Simulation summary

crystal  symmetry  functional  remark  result
SbI3 (antimony(III) iodide)  C2/m  r2SCAN+rVV10  -  unit cell volume (Z = 4) 664.8 Å³; volume per atom 41.55 Å³
AlBP2  R3m  PW91  -  volume of the unit cell (hexagonal axes) 194.5 Å³; number of atoms in the cell 12
ZnBeSiTe4  I-4  HSE06 hybrid DFT  -  conventional cell volume 397.6 Å³; number of atoms in the cell 14; volume per atom 28.40 Å³
cubic barium metatitanate  Pm-3m  DFT (PBEsol)  -  cell volume V 63.14 Å³; number of atoms in the cell 5
BaP3  P21/c  revTPSS  -  unit-cell volume (16 atoms) 398.1 Å³
Cd4Zn7CoMo12O48  P1  r2SCAN+U  -  cell volume V (72 atoms) 2691 Å³
gallium aluminum arsenide Ga2AlAs3  P3m1  DFT (PBEsol)  -  unit-cell volume (Z = 1) 136.7 Å³; volume per atom 22.79 Å³
PtCu2 intermetallic  P-3m1  BLYP  -  unit-cell volume (Z = 1) 42.32 Å³
Fe3Ir8 intermetallic  C2/m  DFT (PBEsol)  -  unit cell volume 292.5 Å³; number of atoms in the cell 22
NZP-type RbTi2(PO4)3  -  r2SCAN+D4  -  conventional cell volume (hexagonal axes, Z = 6) 1414 Å³
B4 magnesium selenide  -  r2SCAN+rVV10  -  cell volume V (4 atoms) 104.2 Å³
Zr3ZnP  Cmcm  r2SCAN meta-GGA  doubtful: it relaxed to a cell whose proportions differ from the given one's by over 8%  unit cell volume 403.3 Å³; number of formula units Z 4
LuI3 (lutetium triiodide)  P63/mmc  r2SCAN+rVV10  -  unit cell volume (Z = 2) 374.7 Å³; volume per atom 46.84 Å³
titanium niobium carbide TiNbC2  R-3m  r2SCAN meta-GGA  -  unit-cell volume (hexagonal axes, 12 atoms) 128.5 Å³
delta-Al3Ni2  P-3m1  PET-OMat-S (machine-learned potential)  -  conventional cell volume 69.02 Å³; number of atoms in the cell 5
potassium mercury tin iodide K2HgSnI4  C2/m  r2SCAN+rVV10  -  volume of the conventional unit cell (16 atoms) 633.4 Å³; volume per atom 39.59 Å³